Formula & Space group & Theory & Result \\
\hline
SnGeCO & R3m & MACE-MPA-0 (machine-learned potential) & unit cell volume (hexagonal axes) 195.9 Å³; number of atoms in the cell 12; volume per atom 16.32 Å³ \\
marcasite-type copper diselenide & - & GGA-PBEsol & unit cell volume 112.8 Å³; number of formula units Z 2; volume per atom 18.80 Å³ \\
Nb2GaP & R-3m & HSE & unit cell volume (hexagonal axes) 202.6 Å³; number of atoms in the cell 12; volume per atom 16.89 Å³ \\
LiCoCu2 & P-6m2 & r²SCAN & unit cell volume 46.56 Å³; number of atoms in the cell 4 \\
Ta3WMo & C2/m & SevenNet-0 (machine-learned potential) & unit cell volume (Z = 4) 345.1 Å³ \\
Mg2CdWO6 & P2_1 & r²SCAN & unit cell volume 216.4 Å³; number of atoms in the cell 20; volume per atom 10.82 Å³ \\
GaAlBP3 & P3m1 & rSCAN & unit cell volume 105.5 Å³; number of atoms in the cell 6; volume per atom 17.58 Å³ \\
SrCaCr2O8 & I-4m2 & CAM-B3LYP+SOC & unit cell volume (24 atoms) 350.6 Å³; volume per atom 14.61 Å³ \\
Al3GaC2O2 & Fmm2 & HSE & unit cell volume 364.2 Å³; number of atoms in the cell 32 \\
Ti4Ni3PtGe4 & P-43m & MS0 & unit cell volume (Z = 1) 184.4 Å³ \\
VMo2N3 & R32 & OFR2 & unit cell volume (hexagonal axes, 18 atoms) 171.6 Å³; volume per atom 9.533 Å³ \\
YSc2AlN4 & Pmmm & PET-OMat-S (machine-learned potential) & unit cell volume (8 atoms) 93.22 Å³ \\
Ge2CoZnS4 & P4/mmm & PET-OMat-S (machine-learned potential) & unit cell volume 183.9 Å³; number of formula units Z 1 \\
In2NSb & P3m1 & SevenNet-l3i5 (machine-learned potential) & unit cell volume (8 atoms) 184.2 Å³ \\
lutetium niobate & I4_1/amd & GGA-PBEsol & unit cell volume (Z = 4) 334.0 Å³ \\
Ca3Pd8Bi & R3m & r²SCAN & unit cell volume (hexagonal axes) 678.2 Å³; number of formula units Z 3 \\
BaCuSn & P4/nmm & PET-OMat-S (machine-learned potential) & unit cell volume 175.8 Å³; number of formula units Z 2 \\
TiCoCu2 & Pmmm & MACE-MPA-0 (machine-learned potential) & unit cell volume (4 atoms) 51.02 Å³; volume per atom 12.76 Å³ \\
Tl2InSnBr5 & Cmc2_1 & r2SCAN+rVV10 & unit cell volume (Z = 4) 1271 Å³ \\
LaIrP & P6_3/mmc & TM & unit cell volume (6 atoms) 122.0 Å³ \\
ThMn2B2 & I4/mmm & r²SCAN & unit cell volume 136.7 Å³; number of atoms in the cell 10; volume per atom 13.67 Å³ \\
S & P212121 & r2SCAN+rVV10 & unit cell volume 392.3 Å³; number of atoms in the cell 16 \\
Sr2SnF8 & Cm & r²SCAN & unit cell volume (22 atoms) 294.4 Å³ \\
LiCd3 & P6_3/mmc & r²SCAN & unit cell volume (Z = 2) 156.4 Å³; volume per atom 19.55 Å³ \\